First-principles data

We ran MS-B86bl on niobium(II) sulfide (NbS) (No. 187) and found that its unit cell volume is 30.95 Å³ and its number of atoms in the cell is 2.
When AlGa2PAs2 (No. 156) is calculated with GGA-PBEsol, the cell volume V is 262.6 Å³ and the number of atoms in the cell is 12.
When Sc4AsPSe2 (P2/m) is calculated with HSE, the unit cell volume is 159.0 Å³, the number of formula units Z is 1 and the volume per atom is 19.88 Å³.
When rutile niobium(IV) oxide is calculated with MACE-MPA-0 (machine-learned potential), the unit cell volume (Z = 2) is 73.36 Å³ and the volume per atom is 12.23 Å³.
We ran GGA-PBE on Tl5Ag9Se6 (P312) and found that its cell volume V is 507.4 Å³, its number of atoms in the cell is 20 and its volume per atom is 25.37 Å³.
When PmScO3 (Pnma) is calculated with r²SCAN, the unit cell volume is 255.8 Å³ and the number of formula units Z is 4.
When PtRhNb6 (No. 200) is calculated with vdW-DF-cx, the unit cell volume is 135.3 Å³ and the number of atoms in the cell is 8.
We ran r²SCAN on Ga5ScLu2O12 (No. 142) and found that its unit cell volume is 1773 Å³ and its number of atoms in the cell is 160.
We ran GGA-PBEsol on ScZr8Co9Ni3Sn9 (P31m) and found that its cell volume (Z = 1) is 510.6 Å³.
When Cu3BS3 (No. 20) is calculated with HSE, the conventional cell volume (Z = 4) is 403.5 Å³.
When bismuth iridate pyrochlore is calculated with r²SCAN, the unit cell volume (Z = 8) is 1112 Å³.
When AlLiGeTe4 (No. 82) is calculated with r²SCAN+rVV10, the volume of the unit cell (14 atoms) is 434.3 Å³.
When Ta3W5 (P4/mmm) is calculated with r²SCAN, the unit cell volume is 132.6 Å³, the number of atoms in the cell is 8 and the volume per atom is 16.57 Å³.
We ran GGA-PBEsol on CuPdPtMn (No. 216) (remark: not the ground state) and found that its conventional cell volume is 217.9 Å³, its number of formula units Z is 4 and its volume per atom is 13.62 Å³.
When delafossite silver aluminium oxide (No. 166) is calculated with r²SCAN, the unit cell volume (hexagonal axes, Z = 3) is 131.9 Å³ and the volume per atom is 10.99 Å³.
When GeV2O7 (No. 15) is calculated with r²SCAN+rVV10, the cell volume V is 389.6 Å³ and the number of atoms in the cell is 40.